At the r2SCAN level, intermetallic CuAuGa2 in Imm2 shows a ΔE_hull of 111 meV/atom, an E_coh of 3.32 eV per atom, a DOS at EF of 0.26 per eV per atom, a band-structure Sommerfeld coefficient γ_band of 2.40 mJ/(mol K²), a ρ of 10.35 g/cm^3 and a ΔHf (incl. SOC) of -0.083 eV per atom. At the r2SCAN level, the nickel aluminum silicide Ni5AlSi in P4/mmm shows a ΔE_hull of 68 meV/atom, an E_coh of 4.91 eV per atom, a DOS at EF of 0.65 per eV per atom, a band-structure Sommerfeld coefficient γ_band of 10.78 mJ/(mol K²) and a ρ of 7.22 g/cm^3. According to r2SCAN, the strontium magnesium silicide SrMg6Si2 in P4/mmm has a ΔE_hull of 35 meV/atom, an E_coh of 2.57 eV per atom, a DOS at EF of 0.31 per eV per atom, a band-structure Sommerfeld coefficient γ_band of 6.57 mJ/(mol K²) and a ρ of 2.36 g/cm^3. At the r2SCAN level, ScNiAs2 in P4/nmm shows a ΔE_hull of 110 meV/atom, an E_coh of 4.44 eV per atom, a DOS at EF of 0.80 per eV per atom, a band-structure Sommerfeld coefficient γ_band of 7.52 mJ/(mol K²) and a ρ of 6.42 g/cm^3. At the r2SCAN level, intermetallic WNi6Cu in P4/mmm shows a ΔE_hull of 12 meV/atom, an E_coh of 5.00 eV per atom, a DOS at EF of 0.60 per eV per atom, a band-structure Sommerfeld coefficient γ_band of 11.28 mJ/(mol K²), a ρ of 11.19 g/cm^3 and a ΔHf (incl. SOC) of -0.024 eV per atom. At the r2SCAN level, intermetallic SrCu2Zn10 in Fmmm shows a ΔE_hull of 71 meV/atom, an E_coh of 2.01 eV per atom, a DOS at EF of 0.37 per eV per atom, a band-structure Sommerfeld coefficient γ_band of 11.4 mJ/(mol K²) and a ρ of 7.21 g/cm^3. At the r2SCAN level, Ta3Ru4Zn in Pmmm shows a ΔE_hull of 34 meV/atom, an E_coh of 6.75 eV per atom, a DOS at EF of 0.36 per eV per atom, a band-structure Sommerfeld coefficient γ_band of 6.80 mJ/(mol K²), a ρ of 13.89 g/cm^3 and a ΔHf (incl. SOC) of -0.438 eV per atom. According to r2SCAN, Ca3LaMg8 in R3m has a ΔE_hull of 4 meV/atom, an E_coh of 2.12 eV per atom, a DOS at EF of 0.66 per eV per atom, a band-structure Sommerfeld coefficient γ_band of 18.6 mJ/(mol K²) and a ρ of 2.22 g/cm^3. According to r2SCAN, intermetallic Zr3NbIn2 in Cmmm has a ΔE_hull of 28 meV/atom, an E_coh of 5.01 eV per atom, a DOS at EF of 0.61 per eV per atom, a band-structure Sommerfeld coefficient γ_band of 8.64 mJ/(mol K²) and a ρ of 7.66 g/cm^3. According to r2SCAN, YSc2Al2 in Cmcm has a ΔE_hull of 61 meV/atom, an E_coh of 4.23 eV per atom, a DOS at EF of 0.62 per eV per atom, a band-structure Sommerfeld coefficient γ_band of 7.35 mJ/(mol K²) and a ρ of 3.50 g/cm^3. According to r2SCAN, the tantalum niobium gold carbide Ta4Nb2Au3C3 in C2/c has a ΔE_hull of 25 meV/atom, an E_coh of 6.97 eV per atom, a DOS at EF of 0.49 per eV per atom, a band-structure Sommerfeld coefficient γ_band of 13.9 mJ/(mol K²), a ρ of 14.35 g/cm^3 and a ΔHf (incl. SOC) of -0.500 eV per atom. At the r2SCAN+rVV10 level, intermetallic Ce3Pd3Bi4 in I-43d shows a ΔE_hull of 12 meV/atom, an E_coh of 4.54 eV per atom, a DOS at EF of 0.86 per eV per atom, a band-structure Sommerfeld coefficient γ_band of 20.2 mJ/(mol K²), a ρ of 10.34 g/cm^3 and a ΔHf (incl. SOC) of -0.872 eV per atom. At the r2SCAN+rVV10 level, Ba3Te2 in R-3m shows a ΔE_hull of 60 meV/atom, an E_coh of 3.97 eV per atom, a DOS at EF of 0.37 per eV per atom, a band-structure Sommerfeld coefficient γ_band of 4.30 mJ/(mol K²), a ρ of 4.39 g/cm^3 and a ΔHf (incl. SOC) of -1.627 eV per atom. At the r2SCAN level, the yttrium rhodium iridium boride Y2Rh2Ir3B4 in Fmmm shows a ΔE_hull of 0.0 meV/atom, an E_coh of 6.78 eV per atom, a DOS at EF of 0.32 per eV per atom, a band-structure Sommerfeld coefficient γ_band of 8.2 mJ/(mol K²), a ρ of 11.08 g/cm^3 and a ΔHf (incl. SOC) of -0.839 eV per atom. According to r2SCAN, intermetallic Y2RuZn in P4/mmm has a ΔE_hull of 45 meV/atom, an E_coh of 4.35 eV per atom, a DOS at EF of 0.65 per eV per atom, a band-structure Sommerfeld coefficient γ_band of 6.12 mJ/(mol K²) and a ρ of 6.86 g/cm^3. At the r2SCAN level, the sodium cerium nitride NaCe4N5 in C2/m shows a ΔE_hull of 0.0 meV/atom, an E_coh of 5.56 eV per atom, a DOS at EF of 0.93 per eV per atom, a band-structure Sommerfeld coefficient γ_band of 21.8 mJ/(mol K²) and a ρ of 6.72 g/cm^3. According to r2SCAN, the zirconium niobium ruthenium boride ZrNb2Ru5B2 in Cmmm has a ΔE_hull of 0.0 meV/atom, an E_coh of 6.85 eV per atom, a DOS at EF of 0.24 per eV per atom, a band-structure Sommerfeld coefficient γ_band of 5.6 mJ/(mol K²) and a ρ of 9.86 g/cm^3. At the r2SCAN level, Y6Rh5Cu in Cmmm shows a ΔE_hull of 12 meV/atom, an E_coh of 5.42 eV per atom, a DOS at EF of 0.52 per eV per atom, a band-structure Sommerfeld coefficient γ_band of 14.9 mJ/(mol K²) and a ρ of 7.66 g/cm^3. At the r2SCAN+rVV10 level, Sr6Sn2ON in Fm-3m shows a ΔE_hull of 0.0 meV/atom, an E_coh of 3.93 eV per atom, a DOS at EF of 0.50 per eV per atom, a band-structure Sommerfeld coefficient γ_band of 11.8 mJ/(mol K²), a ρ of 4.79 g/cm^3 and a ΔHf (incl. SOC) of -1.306 eV per atom. According to r2SCAN+rVV10, the cesium cobalt uranium selenide CsCoUSe3 in P2_1/m has a ΔE_hull of 9 meV/atom, an E_coh of 4.55 eV per atom, a DOS at EF of 0.36 per eV per atom, a band-structure Sommerfeld coefficient γ_band of 5.10 mJ/(mol K²), a ρ of 6.05 g/cm^3 and a ΔHf (incl. SOC) of -1.233 eV per atom. According to r2SCAN+U, BiMgMn2O6 in R3 has a ΔE_hull of 109 meV/atom, a DOS at EF of 0.20 per eV per atom, a band-structure Sommerfeld coefficient γ_band of 4.8 mJ/(mol K²), a ρ of 6.69 g/cm^3 and a ΔHf (incl. SOC) of -1.905 eV per atom. According to r2SCAN, intermetallic HoTi2Ga4 in I4/mmm has a ΔE_hull of 13 meV/atom, a DOS at EF of 0.51 per eV per atom, a band-structure Sommerfeld coefficient γ_band of 8.33 mJ/(mol K²), a ρ of 7.30 g/cm^3 and a net moment of the non-4f electrons of 0.00 μB per formula unit. According to r2SCAN, intermetallic Ca2Pd5Pt5 in Pmmm has a ΔE_hull of 30 meV/atom, an E_coh of 4.94 eV per atom, a DOS at EF of 0.65 per eV per atom, a band-structure Sommerfeld coefficient γ_band of 18.2 mJ/(mol K²), a ρ of 12.22 g/cm^3 and a ΔHf (incl. SOC) of -0.508 eV per atom. At the r2SCAN level, the calcium palladium phosphide Ca3Pd4P4 in Pmmm shows a ΔE_hull of 0.0 meV/atom, an E_coh of 4.35 eV per atom, a DOS at EF of 0.29 per eV per atom, a band-structure Sommerfeld coefficient γ_band of 7.4 mJ/(mol K²) and a ρ of 5.54 g/cm^3. At the r2SCAN level, V6InGa in Pm-3 shows a ΔE_hull of 65 meV/atom, an E_coh of 4.26 eV per atom, a DOS at EF of 0.66 per eV per atom, a band-structure Sommerfeld coefficient γ_band of 12.40 mJ/(mol K²) and a ρ of 6.79 g/cm^3. At the r2SCAN+rVV10 level, Bi2SbTe3 in P-3m1 shows a ΔE_hull of 58 meV/atom, an E_coh of 2.73 eV per atom, a DOS at EF of 0.03 per eV per atom, a band-structure Sommerfeld coefficient γ_band of 0.36 mJ/(mol K²), a ρ of 7.51 g/cm^3 and a ΔHf (incl. SOC) of -0.136 eV per atom. At the r2SCAN+rVV10 level, the silver zirconium selenide AgZr2Se4 in Fd-3m shows a ΔE_hull of 97 meV/atom, an E_coh of 4.95 eV per atom, a DOS at EF of 0.56 per eV per atom, a band-structure Sommerfeld coefficient γ_band of 9.24 mJ/(mol K²) and a ρ of 5.79 g/cm^3. At the r2SCAN level, intermetallic Y2NiRh in Amm2 shows a ΔE_hull of 14 meV/atom, an E_coh of 5.19 eV per atom, a DOS at EF of 0.54 per eV per atom, a band-structure Sommerfeld coefficient γ_band of 5.12 mJ/(mol K²) and a ρ of 6.82 g/cm^3. At the r2SCAN level, Ni3Zn4 in R-3m shows a ΔE_hull of 85 meV/atom, an E_coh of 2.99 eV per atom, a DOS at EF of 0.54 per eV per atom, a band-structure Sommerfeld coefficient γ_band of 8.89 mJ/(mol K²) and a ρ of 8.17 g/cm^3. At the r2SCAN level, intermetallic Rh2Pd5Pt5 in C2/m shows a ΔE_hull of 21 meV/atom, an E_coh of 5.00 eV per atom, a DOS at EF of 1.10 per eV per atom, a band-structure Sommerfeld coefficient γ_band of 31.0 mJ/(mol K²), a ρ of 15.85 g/cm^3 and a ΔHf (incl. SOC) of -0.015 eV per atom. At the r2SCAN level, intermetallic TaMn in Pm-3m shows a ΔE_hull of 0.0 meV/atom, an E_coh of 5.72 eV per atom, a DOS at EF of 0.22 per eV per atom, a band-structure Sommerfeld coefficient γ_band of 1.02 mJ/(mol K²), a ρ of 13.87 g/cm^3 and a ΔHf (incl. SOC) of -0.145 eV per atom. At the r2SCAN level, Au7Al5 in C2/m shows a ΔE_hull of 64 meV/atom, an E_coh of 3.80 eV per atom, a DOS at EF of 0.28 per eV per atom, a band-structure Sommerfeld coefficient γ_band of 7.8 mJ/(mol K²), a ρ of 12.48 g/cm^3 and a ΔHf (incl. SOC) of -0.331 eV per atom.